Calculated properties

Q: What does GGA-PBEsol give for CoMnSi2 (#12)?
A: The near-Fermi-level density of states (DOS, window half-width ≈ 0.4 eV) is 0.387 states/eV per atom, the Voigt–Reuss–Hill shear modulus is 120.6 GPa, the Hill Young's modulus EH is 311.9 GPa, the VRH Poisson's ratio is 0.294, the polycrystalline P-wave velocity is 7.789 km s⁻¹ and the polycrystalline shear wave velocity is 4.210 km s⁻¹.

Task: estimate the PET-MAD-S 1.6 (machine-learned potential) result for GeIn2Te4 (I-4).
Answer: second-order elastic constant C11 26.22 GPa, second-order elastic constant C12 13.23 GPa, second-order elastic constant C13 17.49 GPa, second-order elastic constant C33 28.48 GPa and second-order elastic constant C44 -6.15 GPa

Task: estimate the r²SCAN+rVV10 result for SnGa4NaSb3 (#215).
Answer: net spin moment 0.00 μB per atom

Q: What does r²SCAN+rVV10 with HSE06 band edges give for MgO(100) (Fm-3m) on a SnO2(110) (P4_2/mnm) substrate?
A: The band offset VBM(MgO) − VBM(SnO2) is 0.921 eV and the band offset CBM(MgO) − CBM(SnO2) is 4.76 eV.

Q: What does r²SCAN+rVV10 give for IrCa2B (#160)?
A: The iridium 5d occupation number per atom is 8.1, the occupied Ir 5d band centre relative to EF is -3.53 eV, the boron 2p occupation number per atom is 2.7 and the occupied B 2p band centre relative to EF is -4.09 eV.

Q: What does HISS give for SnZn2SiO6 (#146)?
A: The K0 is 253 GPa.

Q: What does r²SCAN+U give for MnP2O7 (P-1) (at 300 K)?
A: The median group velocity of heat-carrying phonons along the direction of lowest thermal conductivity is 1.9 km s⁻¹ and the median τ of heat-carrying phonons along the direction of lowest κ is 6.6 ps.

Task: estimate the r²SCAN result for rutile niobium dioxide.
Answer: Young modulus 268 GPa

Q: What does HSE06 give for MgAl2O4 (Imma) (no spin)?
A: The calculated energy band gap is 6.67 eV.

Task: estimate the r²SCAN+rVV10 result for a TaN(11-20) (P-62m)/NdOBr(001) (P4/nmm) stack.
Answer: minimum distance across the interface d_min 3.39 Å

Task: estimate the r²SCAN+rVV10 shifted to the HSE06 gap result for AgTlCsCl3 (#11).
Answer: E_onset (direct absorption, α = 1/μm) 4.24 eV, calculated absorption edge offset above Eg 0.15 eV, E_onset (direct absorption, α = 10/μm) 5.04 eV, linear absorption coefficient (direct transitions, 589 nm) 0.00 per μm and η_max of an ideal 0.5 μm thick solar cell (direct transitions only) 0.0 %

Q: What does r²SCAN give for a random alloy of Cu2ZnSi0.75Ge0.25S4 (#31)?
A: The heat of formation is -0.65 eV atom⁻¹.